First-principles data

With r2SCAN with spin–orbit coupling, we obtain for thallium bismuth ditelluride [R-3m] (remark: The undoped crystal's own electrons and holes change the coefficient by 10 μV/K or more up to 10¹⁹ per cm³ at 300 K, up to 10¹⁹ at 600 K and up to 10²⁰ at 900 K, and the second set's often at heavier doping and lower temperature too. Those values, of which some even have their sign reversed, hang on the gap, and on giving electrons and holes the same relaxation time. r2SCAN usually makes a gap too narrow. HSE06 gives these bands a gap of 0.05 eV) a undoped conductivity over relaxation time (a, 300 K) of 0.76 ×10¹⁸ per Ω m s, a undoped conductivity over relaxation time (a, 600 K) of 3.8 ×10¹⁸ per Ω m s, a undoped conductivity over relaxation time (a, 900 K) of 9.0 ×10¹⁸ per Ω m s, a undoped conductivity over relaxation time (c, 300 K) of 0.50 ×10¹⁸ per Ω m s, a undoped conductivity over relaxation time (c, 600 K) of 2.7 ×10¹⁸ per Ω m s and a undoped conductivity over relaxation time (c, 900 K) of 6.4 ×10¹⁸ per Ω m s.
With r2SCAN with spin–orbit coupling, we obtain for NbO2I [Pnma] (remark: The undoped crystal's own electrons and holes change the coefficient by 10 μV/K or more up to 10¹⁸ per cm³ at 900 K, and the second set's often at heavier doping and lower temperature too. Those values hang on the gap, and on giving electrons and holes the same relaxation time. r2SCAN usually makes a gap too narrow. HSE06 gives these bands a gap of 1.67 eV) a undoped conductivity over relaxation time (b, 600 K) of 0.00010 ×10¹⁸ per Ω m s and a undoped conductivity over relaxation time (b, 900 K) of 0.0062 ×10¹⁸ per Ω m s.
With r2SCAN with spin–orbit coupling, we obtain for Ba3V2Se8 [R-3m] (remark: The undoped crystal's own electrons and holes change the coefficient by 10 μV/K or more up to 10¹⁸ per cm³ at 900 K, and the second set's often at heavier doping and lower temperature too. Those values hang on the gap, and on giving electrons and holes the same relaxation time. r2SCAN usually makes a gap too narrow. HSE06 gives these bands a gap of 1.50 eV) a undoped conductivity over relaxation time (a, 600 K) of 0.0018 ×10¹⁸ per Ω m s, a undoped conductivity over relaxation time (a, 900 K) of 0.058 ×10¹⁸ per Ω m s, a undoped conductivity over relaxation time (c, 600 K) of 0.00027 ×10¹⁸ per Ω m s and a undoped conductivity over relaxation time (c, 900 K) of 0.014 ×10¹⁸ per Ω m s.
With HSE06 with spin–orbit coupling, we obtain for Zr2Pd2InSb [I-42d] a undoped conductivity over relaxation time (300 K) of 1.5e-05 ×10¹⁸ per Ω m s, a undoped conductivity over relaxation time (600 K) of 0.023 ×10¹⁸ per Ω m s and a undoped conductivity over relaxation time (900 K) of 0.35 ×10¹⁸ per Ω m s.
Calculations on ordered Hg0.25Cd0.75Te [I-42m] with r2SCAN with spin–orbit coupling (remark: The undoped crystal's own electrons and holes change the coefficient by 10 μV/K or more up to 10¹⁸ per cm³ at 600 K and up to 10¹⁹ at 900 K, and the second set's often at heavier doping and lower temperature too. Those values hang on the gap, and on giving electrons and holes the same relaxation time. r2SCAN usually makes a gap too narrow. HSE06 gives these bands a gap of 0.87 eV) yield a undoped conductivity over relaxation time (300 K) of 4.9e-05 ×10¹⁸ per Ω m s, a undoped conductivity over relaxation time (600 K) of 0.020 ×10¹⁸ per Ω m s and a undoped conductivity over relaxation time (900 K) of 0.18 ×10¹⁸ per Ω m s.
With HSE06 with spin–orbit coupling, we obtain for WCoB [Pnma] a undoped conductivity over relaxation time (a, 300 K) of 78 ×10¹⁸ per Ω m s, a undoped conductivity over relaxation time (a, 600 K) of 82 ×10¹⁸ per Ω m s, a undoped conductivity over relaxation time (a, 900 K) of 89 ×10¹⁸ per Ω m s, a undoped conductivity over relaxation time (b, 300 K) of 130 ×10¹⁸ per Ω m s, a undoped conductivity over relaxation time (b, 600 K) of 130 ×10¹⁸ per Ω m s and a undoped conductivity over relaxation time (b, 900 K) of 140 ×10¹⁸ per Ω m s.
With r2SCAN with spin–orbit coupling, we obtain for SrPdPt2O6 [Cmmm] (remark: The undoped crystal's own electrons and holes change the coefficient by 10 μV/K or more up to 10¹⁸ per cm³ at 300 K, up to 10²⁰ at 600 K and up to 10²⁰ at 900 K, and the second set's often at heavier doping and lower temperature too. Those values hang on the gap, and on giving electrons and holes the same relaxation time. r2SCAN usually makes a gap too narrow. HSE06 gives these bands a gap of 1.67 eV) a undoped conductivity over relaxation time (a, 300 K) of 0.0025 ×10¹⁸ per Ω m s, a undoped conductivity over relaxation time (a, 600 K) of 0.27 ×10¹⁸ per Ω m s, a undoped conductivity over relaxation time (a, 900 K) of 1.5 ×10¹⁸ per Ω m s, a undoped conductivity over relaxation time (b, 300 K) of 0.0010 ×10¹⁸ per Ω m s, a undoped conductivity over relaxation time (b, 600 K) of 0.15 ×10¹⁸ per Ω m s and a undoped conductivity over relaxation time (b, 900 K) of 0.95 ×10¹⁸ per Ω m s.
With HSE06 with spin–orbit coupling, we obtain for KPd2O3 [R-3m] a undoped conductivity over relaxation time (900 K) of 0.00038 ×10¹⁸ per Ω m s.
Calculations on Cu2CdSiSeS3 [Cm] with r2SCAN with spin–orbit coupling (remark: The undoped crystal's own electrons and holes change the coefficient by 10 μV/K or more up to 10¹⁸ per cm³ at 900 K, and the second set's often at heavier doping and lower temperature too. Those values hang on the gap, and on giving electrons and holes the same relaxation time. r2SCAN usually makes a gap too narrow. HSE06 gives these bands a gap of 2.08 eV) yield a undoped conductivity over relaxation time (900 K) of 0.0047 ×10¹⁸ per Ω m s.
Calculations on HfZrSeS5 [Pm] with HSE06 with spin–orbit coupling yield a undoped conductivity over relaxation time (900 K) of 0.00023 ×10¹⁸ per Ω m s.
With HSE06 with spin–orbit coupling, we obtain for chalcopyrite magnesium silicon arsenide [I-42d] a undoped conductivity over relaxation time (900 K) of 6.6e-05 ×10¹⁸ per Ω m s.
With HSE06 with spin–orbit coupling, we obtain for HfTi2Ni2Pd2As4 [Pm] a undoped conductivity over relaxation time (third, 300 K) of 7.6 ×10¹⁸ per Ω m s, a undoped conductivity over relaxation time (third, 600 K) of 8.3 ×10¹⁸ per Ω m s and a undoped conductivity over relaxation time (third, 900 K) of 9.6 ×10¹⁸ per Ω m s.